Within r2SCAN, YRh2PdGa4 intermetallic (R-3m, no. 166) is found to have a σ_abs/V for a small spherical nanoparticle in water at λ = 400–700 nm of 21 μm²/μm³ and a σ_abs/V for a small spherical nanoparticle in water at λ = 700–1350 nm of 5.8 μm²/μm³. Within r2SCAN, Cs2Au2Cd3 (C2/m) is found to have a σ_abs/V for a small spherical nanoparticle in water at λ = 400–700 nm of 27 μm²/μm³ and a σ_abs/V for a small spherical nanoparticle in water at λ = 700–1350 nm of 5.8 μm²/μm³. Within r2SCAN, NpNi2Si2 (I4/mmm) is found to have a σ_abs/V for a small spherical nanoparticle in water at λ = 400–700 nm of 18 μm²/μm³ and a σ_abs/V for a small spherical nanoparticle in water at λ = 700–1350 nm of 8.1 μm²/μm³. Ba2Ni2Zn intermetallic (Immm, no. 71) was studied in r2SCAN, where its σ_abs/V for a small spherical nanoparticle in water at λ = 400–700 nm equals 20 μm²/μm³ and its σ_abs/V for a small spherical nanoparticle in water at λ = 700–1350 nm equals 6.5 μm²/μm³.